Calculated properties

r2SCAN+U gives KPb4V3O12 [P63] a compression modulus of 42 GPa.
r2SCAN+rVV10 gives Ca3TeS2 [P-3m1] (at 600 K) an a-axis lattice thermal conductivity of 3.4 W m-1 K-1, a lattice thermal conductivity along the b axis of 3.4 W m-1 K-1 and a κ_lat (c axis) of 2.7 W m-1 K-1.
r²SCAN predicts that Nb2O5 [No. 5] has an average volume of niobium atoms by Bader partitioning of 9.9 Å³ and an average volume of oxygen atoms by Bader partitioning of 11.9 Å³.
r²SCAN predicts that ZnHfN2 [R-3m] (remark: elastically unstable) has a stiffness coefficient c11 of 297 GPa, a stiffness coefficient c12 of 77.9 GPa, a stiffness coefficient c13 of 93.3 GPa, a stiffness coefficient c33 of 503 GPa, a stiffness coefficient c44 of -1.7 GPa and a stiffness coefficient c14 of -2.3 GPa.
GGA-PBEsol predicts that Sc4S3O4 [No. 38] has a minimum optical phonon frequency ω_min at the Γ point (imaginary modes negative) of 89.53 cm⁻¹, a ⟨ε_∞⟩ of 8.216 and a static refractive index n(0) averaged over directions of 2.866.
SevenNet-l3i5 (machine-learned potential) predicts that MnAl [No. 221] (under biaxial strain of +1% in the (110) plane, other dimensions fixed) has an E_strain of 1.981 meV/atom and a mean in-plane stress (negative in compression) of 2.378 GPa.
r2SCAN with spin–orbit coupling predicts that conduction-band electrons in wolframite-type ScNbO4 [No. 13] has a Seebeck coefficient at 900 K and a carrier concentration of 1e+18 cm⁻³ of -839 uV/K, a Seebeck coefficient at 900 K and a carrier concentration of 1e+19 cm⁻³ of -641 uV/K, a Seebeck coefficient at 900 K and a carrier concentration of 1e+20 cm⁻³ of -443 uV/K and a Seebeck coefficient at 900 K and a carrier concentration of 1e+21 cm⁻³ of -250 uV/K.
HSE predicts that Li2CoF5 [No. 15] has a largest unsigned sphere-projected magnetic moment among cobalt sites of 3.17 μ_B and a largest unsigned sphere-projected magnetic moment among fluorine sites of 0.14 μ_B.
r2SCAN+rVV10 predicts that WC(10-10)/La2O2Se(01-11) (remark: this method failed a lab check: work of separation) has an ideal work of separation of 1.16 J/m2.
r²SCAN gives Zr12AlSn3 [No. 123] a compression modulus of 104 GPa.
r²SCAN predicts that Sr3Ga2Sn2 [No. 71] has a modulus of rigidity (G) of 29.0 GPa, a modulus of elasticity of 70.0 GPa, a Poisson's ratio ν of 0.21, a density of 4.90 g cm⁻³, a bulk modulus of elasticity of 39.7 GPa and a universal elastic anisotropy index of 0.21.
r2SCAN+rVV10 gives Rb2LiPS4 [No. 2] a computed minimum vertical gap between the valence and conduction bands of 3.32 eV.
HSE predicts that the (011) facet of Cu2ZrF8 [No. 23] (outermost layer F, subsurface CuF, from the bulk band edges) has a surface ionization potential (IP) of 11.69 eV.
HSE gives a F_{i}-O_{C} pair in 4H-SiC a total magnetic moment in charge state +1 of 0 μ_B and a total magnetic moment in charge state 0 of 1 μ_B.
HSE predicts that Sr2PtNpO6 [No. 12] has a computed energy band gap of 2.19 eV.
r²SCAN gives ordered Ba0.5Ca0.5Zn [No. 38] a bare plasma frequency ω_pl of 3.41 eV, an rms electron group velocity at E_F of 4.41 ×10⁵ m/s, a figure of merit ρ_0λ of 20.9 ×10⁻¹⁶ Ω m², a lowest Drude plasma frequency of 1.78 eV, a maximum plasma frequency of 4.02 eV and a product of resistivity and electron mean free path along the most favourable axis of 14.3 ×10⁻¹⁶ Ω m².
r²SCAN gives La2Cu7Ga3 [No. 10] a computed energy band gap of 0.00 eV.
r²SCAN gives W2CoB2 [No. 71] a reflectance (λ = 450 nm) of 51 %, a reflectance (λ = 550 nm) of 54 %, a reflectance (λ = 633 nm) of 54 % and a reflectance (λ = 650 nm) of 54 %.
QSGW predicts that Ag2HfSeO6 [Fm-3m] (on the lattice of Ag2HfTeO6) has a computed energy band gap of 3.01 eV.
r2SCAN+rVV10 predicts that Ga2Se3 [No. 109] has an rms vibrational amplitude of gallium in the c direction at 298 K of 0.120 Å, an rms vibrational amplitude of gallium in a direction perpendicular to c at 298 K of 0.117 Å, an rms vibrational amplitude of selenium in the c direction at 298 K of 0.121 Å and an rms vibrational amplitude of selenium in a direction perpendicular to c at 298 K of 0.141 Å.
r²SCAN gives the (011) facet of LiB6C [No. 38] (outermost layer B, subsurface 2 B and Li, from the bulk band edges) a conduction band minimum below the vacuum level of 4.32 eV.
r2SCAN+rVV10 with HSE06 band edges gives Sn on As's site in Ba3Si2As4 [C2/c] (site 8f at 0.25 0.2 0.29) (remark: further charges may be stable) a (3+/1+) CTL above the VBM of 0.14 eV, a (3+/1+) CTL below the CBM of 1.19 eV, a (1+/0) CTL above the VBM of 0.44 eV, a donor ionization energy (1+/0) of 0.88 eV, an acceptor ionization energy (0/1-) of 1.00 eV and a (0/1-) CTL below the CBM of 0.32 eV.
r2SCAN+U+rVV10 shifted to the HSE06 gap predicts that Na2Co(H2P2O7)2·4H2O [No. 11] has a n_∞ of 1.52, a clamped-ion dielectric permittivity ε(∞) of 2.32, a 589 nm refractive index of 1.53, a Δn(λ → ∞) of 0.043, a birefringence at 589 nm of 0.044 and a V_d of 78.
r²SCAN gives Cu3VSeS3 [No. 160] an electron Fröhlich parameter α_e of 0.178, a polaron binding energy E_pol (electron) of 7.3 meV, a m*_pol (electron) of 1.9 m₀, a Fröhlich α (holes) of 0.116, a polaron binding energy for holes of 4.8 meV and a polaron effective mass m_p* (holes) of 0.81 m₀.
r²SCAN gives PdSn3 [No. 64] a resistivity–mean free path product along the worst axis of 20.5 ×10⁻¹⁶ Ω m².
r2SCAN+rVV10 gives SrCa5Se6 [No. 12] (300 K) a phonon frequency at 50% of cumulative κ_lat (grain size 100 nm) of 85 cm⁻¹ and a phonon frequency at 90% of cumulative κ_lat (grain size 100 nm) of 137 cm⁻¹.
r²SCAN gives beta-YAl3 [R-3m] an Y 4d electron count per atom (filled states) of 2.5, a barycentre of the filled part of the Y 4d band referenced to the Fermi energy of -2.23 eV, an Al 3p electron count per atom (filled states) of 2.1 and a barycentre of the filled part of the Al 3p band referenced to the Fermi energy of -3.19 eV.
r²SCAN predicts that SrAu2ZnGa [No. 22] has a length of lattice vector a of 6.171 Å, a lattice parameter b of 6.211 Å, a unit cell dimension c of 11.26 Å, a density of 9.491 g cm⁻³, an average nearest-neighbour interatomic distance of 2.762 Å and an average distance d_avg from Ga to the 4 nearest atoms of 2.606 Å.
r²SCAN gives Ga2Al2As2O9 [No. 55] (600 K) an a-axis lattice thermal conductivity of 2.7 W m-1 K-1 and a lattice thermal conductivity along the b axis of 2.9 W m-1 K-1.
r2SCAN+rVV10 predicts that La5SbS4 [Immm] has a barycentre of the filled part of the Sb 5p band referenced to the Fermi energy of -2.52 eV, a S 3p electron count per atom (filled states) of 4.5 and a barycentre of the filled part of the S 3p band referenced to the Fermi energy of -4.55 eV.
r2SCAN+rVV10 shifted to the HSE06 gap gives VOF3 [No. 29] an energy at which direct absorption first reaches 1 per micrometre of 5.26 eV, a computed blueshift of the absorption onset from the bandgap of 0.23 eV, an energy at which direct absorption first reaches 10 per micrometre of 5.81 eV, a direct absorption coefficient at 589 nm of 0.00 per μm and an ideal solar cell efficiency for a 0.5 μm thick absorber with direct absorption only of 0.0 %.
GGA-PBEsol predicts that LaSO [No. 64] has a minimum optical phonon frequency ω_min at the Γ point (imaginary modes negative) of 59.47 cm⁻¹, an average lattice thermal conductivity at 300 K of 5.281 W m-1 K-1 and an orientation-averaged phonon thermal conductivity at 300 K for isotopically pure material of 5.291 W m-1 K-1.